{"compound": "Ru4InCo", "space_group": "Pm, monoclinic", "method": "PBEsol+DMFT", "largest long-lived d-shell local moment in the paramagnetic state [μ_B]": 0.426, "maximum equal-time d-shell moment [μ_B]": 1.595, "m*/m_band": 1.395}